When MoWS2Se2 (space group P-6m2) is calculated with rev-vdW-DF2, the unit cell volume (6 atoms) is 116.1 Å³.
We ran PET-OMAD-S (machine-learned potential) on MnP-type iridium monosilicide (space group Pnma) and found that its volume of the unit cell is 111.8 Å³ and its number of atoms in the cell is 8.
When monoclinic In3BiSb2S6 (space group Cm) is calculated with LDA, the unit cell volume is 583.4 Å³ and the number of atoms in the cell is 24.
When trigonal Bi2Ge2S5 (space group P-3m1) is calculated with r2SCAN+D4, the cell volume V (9 atoms) is 212.8 Å³ and the volume per atom is 23.64 Å³.
When monoclinic BiIn3SeTe5 (space group Cm) is calculated with MACE-MPA-0+D3(BJ) (machine-learned potential), the unit cell volume is 603.2 Å³ and the number of atoms in the cell is 20.
We ran r²SCAN on tetragonal ThPt3B (space group P4mm) and found that its unit cell volume (5 atoms) is 83.35 Å³.
When ε-ditungsten carbide is calculated with AM05, the unit cell volume is 110.1 Å³ and the number of atoms in the cell is 9.
We ran r²SCAN on orthorhombic ZnBe2N2 (space group Cmc2_1) and found that its unit cell volume (20 atoms) is 237.4 Å³.
When hexagonal CaCu4Pt (space group P-6m2) is calculated with r²SCAN, the volume of the conventional unit cell (6 atoms) is 92.53 Å³ and the volume per atom is 15.42 Å³.
When Se2S (space group P21) is calculated with HSE06+D3 (remark: doubtful: it relaxed to a cell whose proportions differ from the given one's by over 8%), the unit cell volume is 179.4 Å³ and the number of formula units Z is 2.
We ran r2SCAN+rVV10 on orthorhombic La5Al2Te2 (space group Cmce) and found that its cell volume V (Z = 4) is 1151 Å³.
We ran r2SCAN+rVV10 on cubic LiCaSb (space group F-43m) and found that its conventional cell volume is 354.5 Å³, its number of atoms in the cell is 12 and its volume per atom is 29.54 Å³.
We ran r²SCAN on rhombohedral Ti8C2N3 (space group R-3m) and found that its unit cell volume (hexagonal axes) is 461.8 Å³ and its number of atoms in the cell is 39.
We ran r2SCAN+rVV10 on Zn2(TeO3)Br2 (space group Pccn) and found that its cell volume (64 atoms) is 1281 Å³.
When monoclinic Ca2Sc3Se6 (space group C2/m) is calculated with r²SCAN, the volume of the conventional unit cell (Z = 2) is 536.7 Å³.
When B2 TiRu is calculated with MACE-MPA-0 (machine-learned potential), the conventional cell volume is 29.13 Å³ and the number of formula units Z is 1.
When cubic sodium molybdate is calculated with r²SCAN, the volume of the conventional unit cell (56 atoms) is 745.5 Å³ and the volume per atom is 13.31 Å³.
We ran r²SCAN on monoclinic CdTiTeO6 (space group P2_1) and found that its cell volume is 216.2 Å³, its number of atoms in the cell is 18 and its volume per atom is 12.01 Å³.
We ran r²SCAN on rhombohedral TaMoCo3Cu (space group R3m) and found that its unit cell volume (hexagonal axes, Z = 3) is 230.7 Å³.
When monoclinic LaYZr2S6 (space group P2_1/m) is calculated with r²SCAN, the volume of the conventional unit cell is 438.2 Å³ and the number of atoms in the cell is 20.
We ran PET-OMat-S (machine-learned potential) on orthorhombic Rb2Sn2Cl3I3 (space group Pmmm) and found that its cell volume (10 atoms) is 423.3 Å³.
We ran MACE-MPA-0 (machine-learned potential) on tetragonal HfCrPd6 (space group P4/mmm) and found that its unit cell volume (Z = 1) is 126.3 Å³.
When TiCo2Al5 (space group I4/mmm) is calculated with r2SCAN+rVV10, the unit cell volume (Z = 2) is 215.1 Å³.
When trigonal Li2HfF6 (lithium hexafluorohafnate) (space group P-31m) is calculated with LAK, the unit cell volume is 96.30 Å³, the number of formula units Z is 1 and the volume per atom is 10.70 Å³.